Simulation summary

When NiCo4Fe5 in P4/m is calculated with DFT (PBEsol) (remark: another spin order may be lower), the magnetic moment is 21.06 μB/formula unit.

We ran hybrid DFT (HSE06) on Zn3GaTi2 in R-3m (remark: another spin order may be lower) and found that its magnetic moment is 2.63 μB/formula unit.

When Mg2PbO4 in Imma is calculated with DFT (r2SCAN), the magnetic moment is 0.00 μB/formula unit.

When CdAg2SiO4 in Pc is calculated with DFT (r2SCAN), the magnetic moment is 0.00 μB/formula unit.

When Nd2BeO4 in P21/c is calculated with DFT (r2SCAN) (remark: 4f moments left out), the magnetic moment is 0.00 μB/formula unit.

When ZnCo2Ta2 in P4/mbm is calculated with DFT (r2SCAN), the magnetic moment is 0.00 μB/formula unit.

We ran revPBE on manganese phosphide in Pnma (remark: other calculations of this phase find no net moment) and found that its magnetic moment is 1.47 μB/formula unit.

When TiScO in P4/nmm is calculated with DFT (r2SCAN), the magnetic moment is 0.00 μB/formula unit.

When ReVSc in Cmcm is calculated with DFT (r2SCAN), the magnetic moment is 0.00 μB/formula unit.

When ZnPtLi4Ge2 in R3m is calculated with DFT (r2SCAN), the magnetic moment is 0.00 μB/formula unit.

When PdAgCsCl6 in F-43m is calculated with DFT (r2SCAN), the magnetic moment is 0.00 μB/formula unit.

We ran r2SCAN+rVV10 on Al2TlSbO6 in C2/m and found that its magnetic moment is 0.00 μB/formula unit.